{"compound": "NbAg3", "space_group": "Fm-3m", "method": "mBEEF", "cell volume V (Z = 4) [Å³]": 273.7}
{"compound": "Sc4RhPd5", "space_group": "#12", "method": "r2SCAN", "cell volume V [Å³]": 334.2, "number of atoms in the cell": 20, "volume per atom [Å³]": 16.71}